compound  space group  system  theory  remark  result
orthorhombic C3H3AgN2  Pbca, orthorhombic  -  r2SCAN+rVV10  -  formation energy 0.1 eV/atom
trigonal praseodymium oxysulphide  P-3m1, trigonal  -  HSE06 hybrid DFT  4f levels left out  calculated lowest direct bandgap 4.55 eV
rhombohedral Sc3Se4  R-3m, rhombohedral  -  r2SCAN+rVV10  metallic, and in good metals electrons carry most of the heat  K/μ 1.98; speed of sound (longitudinal) 3.91 km/s; transverse elastic wave velocity vt 2.15 km/s; average speed of sound 2.40 km/s; characteristic Debye temperature Θ 251 K; minimal lattice thermal conductivity (k_min) 0.56 W m-1 K-1
PKU-5 (Al4B6O15)  -  B on Al's site, site 3a at 0 0 0  r2SCAN with HSE06 band edges  -  unpaired-spin count for q = +1 1; unpaired-spin count for q = 0 0.00; unpaired-spin count for q = -1 1; unpaired-spin count for q = -2 0.00
rhombohedral Fe2Sr3O8  R-3m, rhombohedral  -  r2SCAN+U  -  electron effective mass m* 2.10 m₀
C16H28N2NiO8  P-1  -  r2SCAN+rVV10  -  hole effective mass at 4° from the c axis 9.5 m₀; hole mass 4° off the bc-plane normal 19 m₀
RhCuZn2  Fm-3m  -  r2SCAN meta-GGA  -  ωp 7.13 eV; r.m.s. Fermi speed 8.03 ×10⁵ m/s; electrical resistivity times electron MFP 8.50 ×10⁻¹⁶ Ω m²
P63/mmc Hf(10-10) on Fm-3m ZrN(100)  -  -  r2SCAN+rVV10  -  work of separation 3.10 J m-2; shortest distance across the interface 2.30 Å; CPD 1.79 eV